First-principles data

r²SCAN+rVV10 predicts that SnCoCa (space group P4/nmm, tetragonal) has a total DOS at the Fermi energy calculated with SOC of 0.41 per eV per atom.

r²SCAN gives Ag₂CaSbS₄ (space group I4̄m2, tetragonal) a total DOS at the Fermi energy calculated with SOC of 0.36 per eV per atom.

r²SCAN predicts that Al₃Au₂Ca₃ (space group Pnma, orthorhombic) has a total DOS at the Fermi energy calculated with SOC of 0.57 per eV per atom.

r²SCAN gives InPt₂Sr₂ (space group C2/c, monoclinic) a total DOS at the Fermi energy calculated with SOC of 0.35 per eV per atom.